Crystal	Space group	Theory	Remark	Result
CuAu$_5$	C2/m	r²SCAN	-	unit cell volume (12 atoms) 199.8 Å³
La$_4$TiNb$_4$O$_{15}$	R$\bar{3}$c	r²SCAN	-	unit cell volume (hexagonal axes, 144 atoms) 1928 Å³
CaSeO3	P21/m	optB86b-vdW	-	unit cell volume (10 atoms) 138.1 Å³; volume per atom 13.81 Å³
InPS$_4$	P2$_1$/c	r2SCAN+rVV10	-	unit cell volume 583.0 Å³; number of formula units Z 4
Zn$_2$SnS$_2$Cl$_4$	P4$_2$/nmc	r2SCAN+rVV10	-	unit cell volume (Z = 2) 440.8 Å³; volume per atom 24.49 Å³
C$_{14}$H$_{13}$Ag$_2$NO$_5$P$_2$	P$\bar{1}$	r2SCAN+rVV10	-	unit cell volume (74 atoms) 797.0 Å³
Bi$_2$TeSe$_2$	C2/m	BEEF-vdW	-	unit cell volume 676.6 Å³; number of formula units Z 4
Ti$_6$Ir$_2$N	C2/m	r²SCAN	-	unit cell volume (Z = 2) 268.2 Å³; volume per atom 14.90 Å³
NbC	P-6m2	r²SCAN	-	unit cell volume 23.20 Å³; number of formula units Z 1
B19 MoRh	Pmma	PET-OMAD-S (machine-learned potential)	-	unit cell volume (Z = 2) 56.98 Å³; volume per atom 14.25 Å³
ZnSe	I4/m	WC	-	unit cell volume (16 atoms) 441.0 Å³
Ta$_3$WAs$_4$	C2	BEEF-vdW	-	unit cell volume 277.6 Å³; number of atoms in the cell 16
Mg$_2$In	I4/mmm	OFR2	-	unit cell volume 133.1 Å³; number of atoms in the cell 6
TaPtAl	F-43m	GGA-PBEsol	-	unit cell volume (Z = 4) 217.3 Å³; volume per atom 18.11 Å³
ZrSnSi4CGe5	R3	MACE-MPA-0 (machine-learned potential)	doubtful: it relaxed to a cell whose proportions differ from the given one's by over 8%	unit cell volume (hexagonal axes) 698.1 Å³; number of formula units Z 3; volume per atom 19.39 Å³
LiNiF$_3$	Imm2	r2SCAN+U	-	unit cell volume (Z = 2) 105.2 Å³
Sr$_2$MgS$_2$Br$_2$	I4/mmm	r²SCAN	-	unit cell volume (14 atoms) 378.9 Å³
CaSn$_2$Ge$_2$O$_9$	C2	rigid-ion Morse (force field)	doubtful: it relaxed to a cell whose proportions differ from the given one's by over 8%	unit cell volume (28 atoms) 410.8 Å³
chalcopyrite LiInTe2	I-42d	r2SCAN+D3(BJ)-ATM	-	unit cell volume (16 atoms) 523.3 Å³; volume per atom 32.71 Å³
double perovskite Ba2ScNbO6	Fm-3m	GGA-PBE	-	unit cell volume (Z = 4) 573.5 Å³; volume per atom 14.34 Å³
Hf$_6$ZnAl	P4/mmm	r²SCAN	-	unit cell volume 159.4 Å³; number of atoms in the cell 8; volume per atom 19.92 Å³
Ta$_2$V$_3$Mn	R$\bar{3}$m	LDA	-	unit cell volume (hexagonal axes, Z = 3) 248.8 Å³
Hf3NiGe2	Pnma	MACE-MPA-0 (machine-learned potential)	-	unit cell volume (24 atoms) 425.5 Å³
Zn2AlO2N	Pca21	r²SCAN	-	unit cell volume (Z = 4) 270.2 Å³; volume per atom 11.26 Å³